Simulation summary

According to r2SCAN, the CN₂Nb₂W (112̄0) surface (P6̄m2) (4.4 Å thick film) has a surface energy γ of 3.03 J m-2.
At the r2SCAN level, the Ge₂Li₄N₆Sr₃ (112) surface (C2/m) shows a surface energy γ of 0.84 J m-2.
At the r2SCAN level, the Co₄Si₇Zr₄ (321) surface (I4/mmm) (ISPIN = 1) shows a surface energy γ of 2.28 J m-2.
At the r2SCAN level, the Pt₁₀Zr₇ (112) surface (Cmce) shows a surface energy γ of 1.94 J m-2.
At the r2SCAN+U+rVV10 level, the CuO₄Re (010) surface (Pbcn) shows a surface energy γ of 0.29 J m-2.
According to PBEsol, the Hf₄NiSn (101) surface (P4/mcc) (4.2 Å thick film) has a surface energy γ of 1.76 J m-2.
According to PBEsol, the Al₂As₅BIn₂ (112̄0) surface (R3m) (6.0 Å thick film) has a surface energy γ of 0.45 J m-2.
At the r2SCAN level, the monoclinic Cr₅Te₈ (423̄) surface shows a surface energy γ of 0.43 J m-2.
According to r2SCAN+rVV10, the (011) surface of C2H12F6N2O6P2U2 (P-1) (ending in HF over H and O) has a surface energy γ of 0.38 J m-2.
According to r2SCAN, the (010) surface of LiBeTaO4 (Pnma) has a surface energy γ of 1.16 J m-2.
At the r2SCAN+rVV10 level, the (01-15) surface of LiTaTeO6 (R3) shows a surface energy γ of 1.59 J m-2.
At the r2SCAN level, the O₇PbTi₃ (110) surface (P2₁/m) shows a surface energy γ of 0.70 J m-2.
At the r2SCAN level, the As₃Ca (100) surface (P1̄) (top layer As, then Ca) shows a surface energy γ of 0.76 J m-2.
According to r2SCAN+rVV10, the SbSe₃Si (010) surface (P2₁/c) has a surface energy γ of 0.39 J m-2.
According to r2SCAN, the Ruddlesden-Popper Ba₂O₄Sn (110) surface (top layer a half layer of O, then Ba₂SnO₂) has a surface energy γ of 0.99 J m-2.
According to r2SCAN, the IrPd₅Zr₂ (001) surface (P4/mmm) has a surface energy γ of 2.12 J m-2.
According to PBEsol, the Br₆SnZr (112̄0) surface (R3̄) (10.2 Å thick film) has a surface energy γ of 0.17 J m-2.
According to r2SCAN+rVV10, the (001) surface of LiIn3GaP3TeS (P2) (remark: may be polar) has a surface energy γ of 0.93 J m-2.
At the r2SCAN level, the (001) surface of Ba3Pt4In4 (Immm) (ending in half a plane of BaPt2 over Ba) shows a surface energy γ of 0.71 J m-2.
At the r2SCAN level, the CaGe₆Ru₄ (100) surface (I4̄2m) (9.7 Å thick film) (remark: doubtful: it includes the strain energy of another functional's geometry) shows a surface energy γ of 1.81 J m-2.
At the r2SCAN level, the (10-14) surface of Lu2ScNi9 (R3m) shows a surface energy γ of 2.13 J m-2.
At the r2SCAN+D4+SOC level, the (10-10) surface of YbAuSb (P63mc) (4.0 Å film) (remark: doubtful: it includes the strain energy of another functional's geometry) shows a surface energy γ of 0.94 J m-2.
At the r2SCAN level, the C₃Ho₂Mo₂ (001) surface (C2/m) shows a surface energy γ of 1.95 J m-2.
According to r2SCAN, the B₂CrGaO₆ (101̄4) surface (R3̄) has a surface energy γ of 1.04 J m-2.
According to r2SCAN+rVV10, the γ-S (102̄) surface has a surface energy γ of 0.12 J m-2.
According to r2SCAN, the Co₃CuO₆ (011) surface (C2/m) has a surface energy γ of 0.72 J m-2.
According to r2SCAN+rVV10, the Ga₂SiTe (102) surface (I4̄2d) has a surface energy γ of 0.85 J m-2.
According to HSE06, the BNi (110) surface (I4₁/amd) (5.2 Å thick film) (remark: doubtful: it includes the strain energy of another functional's geometry) has a surface energy γ of 1.81 J m-2.
According to r2SCAN, the BeOTi₃ (010) surface (Cmcm) has a surface energy γ of 2.02 J m-2.
At the r2SCAN level, the (100) surface of YbPtCu4 (F-43m) shows a surface energy γ of 1.62 J m-2.
According to r2SCAN, the BaCaIn₆O₁₂Sr (0001) surface (P6̄) has a surface energy γ of 1.53 J m-2.
At the r2SCAN level, the HfMgO₃ (101̄4) surface (R3̄) (top layer a half layer of O, then 2 O and MgHf) shows a surface energy γ of 1.20 J m-2.